First-principles data

ClF7Sn2 (P-4m2) / r2SCAN+rVV10 / unit cell volume (Z = 4): 666.4 Å³
Ge2HfO8Zr (Imm2) / SevenNet-0 (machine-learned potential) / cell volume V: 274.1 Å³ / number of atoms in the cell: 24
NiO7P2Sr (P2_1/c) / r2SCAN+U / volume of the conventional unit cell: 552.2 Å³ / number of formula units Z: 4 / volume per atom: 12.55 Å³
B2 TiPt (Pm-3m) / PBE / volume of the unit cell (Z = 1): 32.13 Å³ / volume per atom: 16.07 Å³
magnesium scandium oxide MgSc2O4 (Fd-3m) / r2SCAN+rVV10 / unit cell volume: 662.5 Å³ / number of formula units Z: 8
Ti-Ag compound TiAg2 (P4/nmm) / EAM (force field) / volume of the unit cell: 105.0 Å³ / number of atoms in the cell: 6 / volume per atom: 17.50 Å³
aluminum phosphide AlP (R-3m) / GFN1-xTB (tight binding) / unit-cell volume (hexagonal axes, Z = 6): 273.4 Å³ / volume per atom: 22.79 Å³
iron nickel arsenide FeNi5As (P4/mmm) / PET-OMat-S (machine-learned potential) / unit cell volume (Z = 1): 84.73 Å³
Li-Sn-Bi compound Li3Sn2Bi2 (C2/m) / PET-MAD-S 1.6 (machine-learned potential) / volume of the conventional unit cell: 358.7 Å³ / number of atoms in the cell: 14
Mg-Ag-Zn compound MgAgZn (Imma) / PBEsol / unit cell volume (Z = 4): 205.1 Å³
Cu2GeS2Se (Cc) / r2SCAN / volume of the conventional unit cell: 462.9 Å³ / number of atoms in the cell: 24
Mn-Ga compound MnGa4 (Im-3m) / PBE / cell volume V: 176.7 Å³ / number of atoms in the cell: 10
Au3Bi2CsKNa (R3m) / HSE06 / cell volume (hexagonal axes): 772.6 Å³ / number of formula units Z: 3
Nb2S3O (Pm) / rVV10 / unit-cell volume (Z = 1): 113.4 Å³ / volume per atom: 18.90 Å³
Hf-Co compound Hf7Co6 (R-3m) / HSE06 / cell volume (hexagonal axes): 624.4 Å³ / number of atoms in the cell: 39
copper hafnium tin oxide CuHfSnO5 (Cmc2_1) / r2SCAN+rVV10 / unit cell volume (64 atoms): 744.3 Å³
YSi2 (P6/mmm) / PBEsol / unit-cell volume (Z = 1): 55.81 Å³
Ga3Al2As3PSb (C2) / r2SCAN / unit cell volume: 938.5 Å³ / number of formula units Z: 4 / volume per atom: 23.46 Å³
Ba-Cu-Al compound Ba2Cu2Al (Immm) / r2SCAN / conventional cell volume (10 atoms): 282.9 Å³
2H-AgInO2 / r2SCAN / unit cell volume (8 atoms): 118.0 Å³
lithium scandium plutonium telluride Li2ScPuTe4 (P2/m) / r2SCAN+rVV10 / volume of the conventional unit cell: 222.0 Å³ / number of formula units Z: 1
AlIn4NSb4 (R3m) / PBEsol / volume of the conventional unit cell (hexagonal axes): 880.2 Å³ / number of formula units Z: 3 / volume per atom: 29.34 Å³
Li2HgSiSe4 (Ama2) / PBEsol / volume of the unit cell: 764.5 Å³ / number of formula units Z: 4 / volume per atom: 23.89 Å³
rubidium potassium plutonium chloride Rb2K3PuCl8 (C2/m) / r2SCAN+rVV10 / cell volume V: 937.7 Å³ / number of atoms in the cell: 28
Ta-Mo-Au compound Ta2MoAu (P4/mmm) / r2SCAN / volume of the unit cell (Z = 1): 68.60 Å³
hafnium zirconium oxide HfZrO4 (P2_1/m) / PBE / cell volume: 136.6 Å³ / number of atoms in the cell: 12
B1 InP / RPBE / volume of the conventional unit cell: 173.8 Å³ / number of atoms in the cell: 8 / volume per atom: 21.73 Å³
Ge2NbSi2W (C2/m) / PBEsol / cell volume V (Z = 2): 175.8 Å³
Pt5ZnTe (P4/mmm) / r2SCAN / unit-cell volume: 117.9 Å³ / number of formula units Z: 1
Mg2Sn2P3Sb (C2) / r2SCAN0+SOC / unit-cell volume (16 atoms): 427.1 Å³ / volume per atom: 26.69 Å³
La-Sn-Pd compound LaSnPd2 (P4/mmm) / r2SCAN / conventional cell volume (Z = 1): 85.76 Å³
rubidium calcium chloride Rb3Ca2Cl7 (I4/mmm) / r2SCAN+rVV10 / unit-cell volume: 756.7 Å³ / number of formula units Z: 2